When a neutral selenium vacancy (4-fold site) in orthorhombic SnCa2Se4 (Cmmm) (28-atom cell, from the pure elements) is calculated with PET-MAD-S 1.6 (machine-learned potential), the formation energy is 1.8 eV. We ran r²SCAN on tetragonal Sn2Hf2Sc2N (I4/mmm) and found that its field gradient Vzz (Sc) is -3.29 ×10²¹ V/m², its field gradient's asymmetry (Sc) is 0.00, its quadrupole coupling size (Sc) is 17.5 MHz, its highest NQR line (Sc) is 3.75 MHz, its field gradient Vzz (Hf) is -42.6 ×10²¹ V/m² and its field gradient's asymmetry (Hf) is 0.10. We ran DFT-LDA on tetragonal Au4YMg3 (P4/mmm) (on the lattice of Mg3YPd4) and found that its theoretical band gap is 0.0 eV. When Hf4Mn7Ge6 (Im-3m) is calculated with r²SCAN, the nearest neighbours (Mn–Ge) is 2.51 Å and the nearest neighbours (Hf–Mn) is 2.86 Å. When hexagonal AlMgLa (P63/mmc) is calculated with r²SCAN, the electrons per atom (filled shells, La 5d) is 2.8, the band centre from the Fermi level (filled shells, La 5d) is -1.53 eV, the electrons per atom (filled shells, La 4f) is 0.1, the band centre from the Fermi level (filled shells, La 4f) is -0.84 eV, the electrons per atom (filled shells, Al 3p) is 2.5 and the band centre from the Fermi level (filled shells, Al 3p) is -1.37 eV. We ran r²SCAN on hexagonal CoBaN (P63/mmc) and found that its density is 5.46 g/cm³, its cohesive energy is 4.23 eV/atom and its states at Fermi level is 0.13 per eV per atom. We ran r²SCAN on Sc4Zn3Al (R-3m) and found that its unscreened plasma energy of free electrons is 3.54 eV, its lowest plasmon is 13.97 eV, its sunlight absorbed by an opaque piece is 47 %, its daylight through a 10 nm film is 25 %, its width of hyperbolic range is 0.00 eV and its mean interband ε2 from 800 to 2500 nm is 13. We ran r²SCAN on orthorhombic HfInCuS3 (Cmcm) and found that its bulk over shear modulus is 1.71, its longitudinal sound speed is 3.59 km/s, its transverse sound speed is 2.06 km/s, its mean sound speed is 2.29 km/s, its Debye temperature is 247 K and its minimum lattice thermal conductivity is 0.56 W/(m K). We ran optB88-vdW on cubic OsLaRb2O6 (110) (Fm-3m) (6.0 Å film) and found that its theoretical band gap is 0.0 eV. When rhombohedral Ga3Li3N4 (R3m) is calculated with r²SCAN, the density is 4.76 g/cm³, the energy above competing phases is 62 meV/atom and the cohesive energy is 3.84 eV/atom. We ran r2SCAN+rVV10 on triclinic TcPdO5 (P1) and found that its electron mass (along b) is 0.62 m_e. When monoclinic InSr3O (C2/c) is calculated with r2SCAN+rVV10, the states at the Fermi level is 0.35 per eV per atom. We ran r²SCAN on orthorhombic ZrEr2S5 (Pnma) and found that its shear modulus is 49.6 GPa, its Young's modulus is 126 GPa, its Poisson ratio is 0.27, its density is 6.09 g/cm³, its hydrostatic bulk modulus is 92.9 GPa and its universal anisotropy index is 0.10. We ran r2SCAN and PBEsol+U on briartite (FeCu2GeS4) and found that its elastic constant (C11) is 110 GPa, its elastic constant (C12) is 74.9 GPa, its elastic constant (C13) is 66.2 GPa, its elastic constant (C33) is 110 GPa, its elastic constant (C44) is 46.5 GPa and its elastic constant (C66) is 52.9 GPa. We ran BEEF-vdW on tetragonal AlInGe2 (P4/mmm) (remark: without LO-TO splitting) and found that its highest zone-center phonon is 189 cm⁻¹. When a gallium dopant on a hafnium site neighboring an oxygen vacancy in ZrHfO4 (Pc) (an ordered alloy) is calculated with r²SCAN, the binding energy (positive if they attract) (Ga_Hf(0) + v_O(+2) → Ga_Hf–v_O(+2)) is 0.77 eV, the binding energy (positive if they attract) (Ga_Hf(-1) + v_O(+2) → Ga_Hf–v_O(+1)) is 1.13 eV, the binding energy (positive if they attract) (Ga_Hf(-1) + v_O(0) → Ga_Hf–v_O(-1)) is 1.26 eV, the binding energy (positive if they attract) (Ga_Hf(-1) + v_O(-1) → Ga_Hf–v_O(-2)) is 1.25 eV and the binding energy (positive if they attract) (Ga_Hf(-1) + v_O(-2) → Ga_Hf–v_O(-3)) is 1.36 eV. We ran r²SCAN on Ir2Pd3 (R-3m) and found that its magnetic moment is 0.0 μB per atom. We ran r²SCAN on hexagonal Al3In2RhLa3 (P-62m) and found that its field gradient Vzz (In) is -17.2 ×10²¹ V/m², its field gradient's asymmetry (In) is 0.00, its quadrupole coupling size (In) is 322 MHz, its highest NQR line (In) is 53.6 MHz, its field gradient Vzz (Al) is -1.43 ×10²¹ V/m² and its field gradient's asymmetry (Al) is 0.55. When AuGaTe4 (C2/m) is calculated with r2SCAN+rVV10, the unscreened plasma energy of free electrons is 4.83 eV, the least unscreened plasma energy over polarisations is 2.23 eV, the lowest plasmon is 16.28 eV, the plasmonic quality −ε1/ε2 at 633 nm is 0.33, the sunlight absorbed by an opaque piece is 33 % and the daylight through a 10 nm film is 18 %. When tetragonal InSm2Ge2 (P4/mbm) is calculated with r²SCAN, the permittivity at 633 nm (ε1) is 3.5 and the permittivity at 633 nm (ε2) is 26. When monoclinic Na5HF4 (C2/m) (+0.5% biaxial strain in the (010) plane) is calculated with PET-OMAD-S+D3(BJ) (machine-learned potential), the volume is 12 Å³ per atom. We ran HSE on orthorhombic Ce5C2Br9 (Pnma) and found that its theoretical band gap is 2.6 eV. When orthorhombic Al4AuRhY2 (Amm2) is calculated with r²SCAN, the states at the Fermi level is 0.38 per eV per atom. When monoclinic TlAg2CsCl4 (P2/m) (on the lattice of CsK2TlCl4) is calculated with GGA-PBEsol, the lowest optical phonon at the zone centre (negative if imaginary) is -37.57 cm⁻¹, the mean electronic relative permittivity is 3.397 and the long-wavelength refractive index (mean over directions) is 1.843.